* TlCuScF6 in C2: HSE06 largest absolute integrated magnetization in any Cu atomic sphere 0.83 μ_B